DFT results

At the r2SCAN meta-GGA level, amorphous Zr0.6Si0.4O1.22N0.52 on GaN (remark: a learned potential made the glass) shows a dielectric layer mass density of 4.147 g/cm3 and a gate dielectric optical permittivity ε_opt of 4.102.
At the SevenNet-l3i5 (machine-learned potential) level, FeNb3Ni (Fmmm, No. 69) shows a cell volume per atom of 16 Å³ per atom.
At the r2SCAN meta-GGA level, amorphous 73GeO2-11SiO2-10ZnO-6TiO2 (mol%) (remark: a learned potential made the glass) shows a static relative permittivity of 6.980.
According to r2SCAN meta-GGA, Nb2FePdSn2 (I-42d) has an ω_LO,max of 308 cm-1.
At the r2SCAN+rVV10 level, Th6PSe3S2 (C2/m) shows a calculated energy gap of 0.0 eV.
At the r2SCAN meta-GGA level, BaCu5Si2 (Immm, No. 71) shows a ⟨ε_2^inter⟩ (800–2500 nm) of 19.
According to r2SCAN meta-GGA, the (10-10) surface of Ho3CuSiS7 (P63) (ending in S over S and Ho) has a perpendicular relaxation of the outermost sulfur atoms away from the slab's central plane of -0.01 Å.
At the r2SCAN+D3(BJ) level, S3Se3TiZr2 (R3, No. 146) shows a formation energy per atom of -1.6 eV per atom.
At the r2SCAN+U level, Ca2MoO6Ta (P2_1/c, No. 14) shows a density of states effective mass for electrons of 1.4 m₀, an effective DOS N_c (T = 300 K) of 4.3e+19 per cm³, an energy offset of the next same-spin conduction band of 0.15 eV, a hole effective mass m_p* of 3.8 m₀, a m*_DOS,h of 4.6 m₀ and an effective valence band density of states (300 K) of 2.5e+20 per cm³.
According to r2SCAN+rVV10, Ba7LaSi16 (P-3m1, No. 164) has a ρ of 4.34 g/cm3, a decomposition energy ΔE_d (compound minus competing phases) of 28 meV atom⁻¹, an E_coh per atom of 4.51 eV per atom and a Fermi-level density of states of 0.25 per eV per atom.
At the r2SCAN with HSE06 band edges level, C on O's site in Gd2S3-type Y2O3 (Pnma) (site 4c at 0.13 0.25 0.78) (remark: further charges may be stable) shows a (-/2-) level relative to the valence band maximum of 3.50 eV and a (-/2-) level's depth below the conduction band minimum of 0.78 eV.
At the r2SCAN meta-GGA level, AgAl3As2Se2 (P-4m2, No. 115) (evaluated at temperature T = 600 K) shows a median speed of heat-carrying phonons along the lowest-κ direction of 1.6 km s⁻¹ and a τ_median of heat carriers along the axis of smallest κ of 7.7 ps.
According to r2SCAN meta-GGA, Bi2LaNi2 (P4/nmm, No. 129) has a calculated energy gap including spin-orbit interaction of 0.00 eV.
At the r2SCAN meta-GGA level, CaO6TeTi (P312, No. 149) shows a compression modulus of 111 GPa.
At the r2SCAN+U level, Zn2TaMoO6 (P21/m) shows an average molybdenum spin moment with its induced spin polarisation included of 3 Bohr magnetons.
According to DFT (PBEsol), Na2S4SnSr (I-42m, No. 121) has a min. optical phonon freq. at Γ (imag. as negative) of 51.21 cm-1, a relative permittivity ε_r (electronic contribution, averaged over directions) of 5.465, an orientationally averaged refractive index in the long-wavelength limit of 2.338 and a birefringence (n_e − n_o) of 0.015.
According to r2SCAN with HSE06 band edges, O on F's site in rhombohedral YOF (R-3m) has a (2+/+) level relative to the valence band maximum of 0.67 eV, a (2+/+) level's depth below the conduction band minimum of 5.97 eV, a (+/-) level relative to the valence band maximum of 1.47 eV and a (+/-) level's depth below the conduction band minimum of 5.18 eV.
According to HSE06 hybrid DFT, AgF6GaSn (P312, No. 149) has an effective mass of electrons of 0.59 m₀.
According to r2SCAN+rVV10, a bromine atom occupying a tellurium lattice site (4-fold site) in Rh3Te8 (R-3, No. 148) (1 out of 24) (remark: doubtful: it includes the strain energy of another functional's geometry) has an energy of substitution of 0.4 eV.
According to r2SCAN meta-GGA, BBaBiF10 (Pnma, No. 62) has a formation energy per atom of -2.9 eV per atom.
At the r2SCAN meta-GGA level, Gd3Au7Sn3 (P63/m) shows a Drude plasma energy ħΩ_p of 2.93 eV, an RMS Fermi velocity of 4.01 ×10⁵ m/s, an interconnect figure of merit ρλ of 25.1 ×10⁻¹⁶ Ω m², a lowest Drude plasma frequency of 2.81 eV, a largest principal plasma frequency of 2.99 eV and a ρ_0λ along the best axis of 24.5 ×10⁻¹⁶ Ω m².
At the r2SCAN meta-GGA level, Au4Li15 (I-43d, No. 220) shows a small-sphere absorption in water over the 400–700 nm range of 25 μm²/μm³ and a small-sphere absorption in water over the 700–1350 nm range of 3.2 μm²/μm³.
At the r2SCAN+rVV10 level, AlGa2Sb3 (I-4m2, No. 119) shows an EFG V_zz (Ga) of -0.27 ×10²¹ V/m², an asymmetry parameter η of the Ga EFG tensor of 0.98, an absolute value of the nuclear quadrupole coupling constant of gallium of 1.10 MHz, a highest ν_NQR(Ga) of 0.632 MHz, an EFG V_zz (Al) of -0.018 ×10²¹ V/m² and an asymmetry parameter η of the Al EFG tensor of 0.00.
At the r2SCAN meta-GGA level, InO6PtTe (P4_2nm, No. 102) shows an electronic density of states at the Fermi level N(E_F) of 0.17 per eV per atom.
According to r2SCAN + spin-orbit coupling, GaN3Sr3 (P6_3/m, No. 176) (remark: The undoped crystal's own electrons and holes change the coefficient by 10 μV/K or more up to 10¹⁹ per cm³ at 900 K, and the second set's often at heavier doping and lower temperature too. Those values, of which some even have their sign reversed, hang on the gap, and on giving electrons and holes the same relaxation time. r2SCAN usually makes a gap too narrow. HSE06 gives these bands a gap of 1.43 eV) has an intrinsic Seebeck coefficient at 600 K with DOS scattering of -696 μV K⁻¹ and an intrinsic Seebeck coefficient at 900 K with DOS scattering of -445 μV K⁻¹.
According to r2SCAN meta-GGA, Cu3S2Te (C2/m, No. 12) has a width of the hyperbolic region of 0.00 eV and a ⟨ε_2^inter⟩ (800–2500 nm) of 27.
At the HSE06 hybrid DFT level, HfPtS8Sn2 (P3m1, No. 156) shows a calculated E_g^dir of 2.346 eV and a median ħω of optical transitions of 5.595 eV.
According to HSE03, HfNbSe4 (P-3m1, No. 164) has a density of electronic states g(E) within roughly 0.4 eV on either side of the Fermi level of 0.318 states/eV per atom.
At the DFT (PBEsol) level, ordered Sn0.75Ge0.25O2 (P-4m2, No. 115) ((110) plane strained biaxially by -2%) shows a min. optical phonon freq. at Γ (imag. as negative) of 46.25 cm-1, a relative permittivity ε_r (electronic contribution, averaged over directions) of 4.197 and an orientationally averaged refractive index in the long-wavelength limit of 2.049.
According to r2SCAN meta-GGA, Au4Ga (I-42m, No. 121) has a formation energy per atom of 0.0 eV per atom.
According to r2SCAN meta-GGA, Ir7Sc (Fm-3m, No. 225) has an orbital-resolved DOS at E_F for Sc 3d (eV⁻¹ per Sc atom) of 0.28 and an orbital-resolved DOS at E_F for Ir 5d (eV⁻¹ per Ir atom) of 0.60.
According to r2SCAN+rVV10, Cl8K3Na3Pb (R-3m, No. 166) has an E above hull of 37 meV atom⁻¹, an E_coh per atom of 3.36 eV per atom, a ρ of 2.71 g/cm3 and a formation energy with SOC of -2.018 eV per atom.